First-principles data

RuNbO4 [I41md]
functional: r2SCAN meta-GGA
slope of ω(P) for the highest-energy phonon: 5.7 cm-1/GPa
Gruneisen parameter of the highest phonon mode: 1.78
minimum mode Grüneisen parameter for frequencies at or above 50 cm-1: -8.3
B: 251 GPa

MnSeO4 (manganese(II) selenate) [Pnma]
functional: r2SCAN+U
slope of ω(P) for the highest-energy phonon: 4.6 cm-1/GPa
Gruneisen parameter of the highest phonon mode: 0.29
minimum mode Grüneisen parameter for frequencies at or above 50 cm-1: -1.2
B: 58 GPa

TaPt3 [Pmmn]
functional: r2SCAN meta-GGA
slope of ω(P) for the highest-energy phonon: 1.5 cm-1/GPa
Gruneisen parameter of the highest phonon mode: 2.35
minimum mode Grüneisen parameter for frequencies at or above 50 cm-1: 1.9
B: 283 GPa

CrB-type vanadium monoboride
functional: r2SCAN meta-GGA
slope of ω(P) for the highest-energy phonon: 3.9 cm-1/GPa
Gruneisen parameter of the highest phonon mode: 1.42
minimum mode Grüneisen parameter for frequencies at or above 50 cm-1: 1.24
B: 286 GPa

YZnSn [P63/mmc]
functional: r2SCAN meta-GGA
slope of ω(P) for the highest-energy phonon: 4.2 cm-1/GPa
Gruneisen parameter of the highest phonon mode: 1.38
minimum mode Grüneisen parameter for frequencies at or above 50 cm-1: 0.6
B: 68 GPa

La3Rh4Ge4 [Immm]
functional: r2SCAN meta-GGA
slope of ω(P) for the highest-energy phonon: 4.5 cm-1/GPa
Gruneisen parameter of the highest phonon mode: 2.10
minimum mode Grüneisen parameter for frequencies at or above 50 cm-1: 1.1
B: 117 GPa

Nb6Zn7 [R-3m]
functional: r2SCAN meta-GGA
slope of ω(P) for the highest-energy phonon: 3.2 cm-1/GPa
Gruneisen parameter of the highest phonon mode: 1.74
minimum mode Grüneisen parameter for frequencies at or above 50 cm-1: 1.4
B: 162 GPa

CaZnF4 [I41/a]
functional: r2SCAN meta-GGA
slope of ω(P) for the highest-energy phonon: 3.9 cm-1/GPa
Gruneisen parameter of the highest phonon mode: 0.64
minimum mode Grüneisen parameter for frequencies at or above 50 cm-1: -3.3
B: 78 GPa

yavapaiite-type BaHf(PO4)2
functional: r2SCAN meta-GGA
slope of ω(P) for the highest-energy phonon: 4.0 cm-1/GPa
Gruneisen parameter of the highest phonon mode: 0.18
minimum mode Grüneisen parameter for frequencies at or above 50 cm-1: -3.3
B: 54 GPa

Ba3(BO3)P [P63/mmc]
functional: r2SCAN meta-GGA
slope of ω(P) for the highest-energy phonon: 7.0 cm-1/GPa
Gruneisen parameter of the highest phonon mode: 0.27
minimum mode Grüneisen parameter for frequencies at or above 50 cm-1: -0.05
B: 46 GPa